DFT results

Crystal  Case  Functional  Remark  Metastable (3-/4-) transition level above the valence band [eV]
alpha-beryllium oxide  O vacancy  PBE0  some electrons of v_O(-4) may be the host's own; v_O(-4) has rearranged away from the named sites; v_O(-4) may not be converged; the host may rearrange around v_O(-4)  9.13